Simulation summary

- t-lanthanum orthoniobate: r²SCAN root-mean-square displacement of La along one axis at 298 K 0.080 Å, root-mean-square displacement of Nb along one axis at 298 K 0.088 Å, root-mean-square displacement of O along one axis at 298 K 0.109 Å
- CaSnTeO6 (space group P312): r2SCAN shifted to the HSE06 gap ordinary index no at 589 nm (E ⊥ c) 1.86, index of refraction along c at a wavelength of 589 nm 1.79
- Y5Te5Se2 (space group C2/m): r2SCAN+rVV10 intensity reflection coefficient at 450 nm 36 %, intensity reflection coefficient at 550 nm 27 %, intensity reflection coefficient at 633 nm 24 %, intensity reflection coefficient at 650 nm 24 %
- Na3V(SO4)3 (space group P-1): r2SCAN+U computed Eg^dir 1.34 eV
- La2PdPtCu (space group P21/m): r²SCAN interband part of Im ε(ω) at a photon energy of 3 eV 13, interband part of Im ε(ω) at a photon energy of 5 eV 8.0
- Al5P2As2Sb (space group Cm), (010) surface, 8.0 Å film: SCAN surface EA 4.2 eV
- Cu2InAlTe4 (space group I-4): DD-r2SCANH with spin-orbit coupling computed energy band gap 1.6 eV
- LiAlS2 (space group I-42d), temperature: 300: Boltzmann equation in r2SCAN orientation-averaged phonon thermal conductivity at 300 K from r²SCAN Boltzmann transport calculations 20.97 W/(m K), κ_lat along the lowest-conductivity axis (T = 300 K, r²SCAN) 18.7 W/(m K), ratio of κL in the most conductive direction to that in the least conductive at 300 K (Boltzmann transport, r²SCAN) 1.36, ⟨Γ/ω⟩ (phonon BTE, r2SCAN, 300 K) 0.79 %, proportion of κL due to wave-like phonon tunnelling at 300 K (Boltzmann equation, r2SCAN) 1.11 %
- CdZn3S4 (space group P-43m), interstitial zinc (Zn(i)), in the growth regime where the defect forms most readily: r2SCAN with HSE06 band edges (remark: further charges may be stable) E_f(q = +2, EF = E_VBM) -1.31 eV, E_f(q = 0, EF = E_VBM) 3.93 eV
- ThFe2Ge2 (space group I4/mmm), double counting: fixed, bands: r2scan, kelvin: 600: r2SCAN+DMFT at 600 K with a fixed double counting magnetic-ion contribution to the states at the poorer edge of the DMFT gap (0 if there is no gap or a wide band sets it) 0.00 %
- Ba2Pd2Si (space group Fdd2): r²SCAN Re(ε) at 633 nm -5.4, imaginary part of the dielectric function at 633 nm 18
- Y2Pt3CuGe4 (space group P-4m2): r²SCAN volume 18 Å³/atom
- Rb2CdGeSe4 (space group C2): GGA-PBEsol (remark: doubtful) directionally averaged hole effective mass (harmonic mean) 0.969 m₀
- Sc2Al2Ge2C (space group I4/mmm): r²SCAN mean energy of the filled germanium 4p states measured from the Fermi level -2.58 eV, 2p orbital population per C atom (occupied states) 3.8, mean energy of the filled carbon 2p states measured from the Fermi level -4.41 eV
- β-In0.25Ga1.75O3/β-Al0.5In0.25Ga1.25O3 grown on β-In0.25Ga1.75O3(−201): a dielectric-dependent hybrid with spin–orbit coupling (remark: this method failed a lab check: barrier for holes) valence band offset of β-In0.25Ga1.75O3 with respect to β-Al0.5In0.25Ga1.25O3 -0.0599 eV
- BaGa2Se4 (space group Cccm), vanadium dopant on a gallium site: HSE (1+/0) charge transition level above the VBM 0.52 eV, (1+/0) charge transition level below the CBM 2.29 eV, (0/1−) charge transition level above the VBM 2.37 eV, (0/1−) charge transition level below the CBM 0.44 eV
- monoclinic HfZrO4 (001) [ferroelectric hafnia (100)]/Ag2BaSnS4 (001) interface: r2SCAN+rVV10 work of interfacial separation 0.55 J m⁻², shortest nearest-neighbor distance across the interface 2.40 Å, interface dipole 0.66 eV
- Ba3LaScS6 (space group R-3c), T = 600 K: r2SCAN+rVV10 phonon thermal conductivity in the a direction inside one 100 nm grain 0.81 W/(m K), intragrain lattice thermal conductivity along b for a grain size of 100 nm 0.81 W/(m K), intragrain lattice thermal conductivity along c for a grain size of 100 nm 1.1 W/(m K)
- Y3Mg3Ag2Al (space group P-62m): r²SCAN Drude plasma energy ħΩ_p 3.76 eV, rms electron group velocity at EF 4.33 ×10⁵ m/s, ρ0λ product 16.2 ×10⁻¹⁶ Ω m², ωp,min 2.99 eV, maximum Drude plasma frequency 4.95 eV, best-axis ρλ 10.0 ×10⁻¹⁶ Ω m²
- yttrium orthoborate (space group Cmcm): an optimally tuned hybrid with spin-orbit coupling computed energy band gap 8.5 eV
- SrMg2H6 (space group P4/mmm): HSE computed Eg^dir 3.78 eV, computed band gap including spin-orbit coupling 3.76 eV
- neptunium(III) sulfide (space group Pnma): r²SCAN volume 23 Å³/atom
- monoclinic aluminum orthoniobate, niobium vacancy (V(Nb)): HSE (0/1−) charge transition level above the VBM 1.88 eV, (0/1−) charge transition level below the CBM 3.24 eV, (1−/2−) charge transition level above the VBM 2.92 eV, (1−/2−) charge transition level below the CBM 2.19 eV
- K3Tb3ThSe8 (space group R-3m): r2SCAN+rVV10 energy separation ΔE to the next valence band 0.00 eV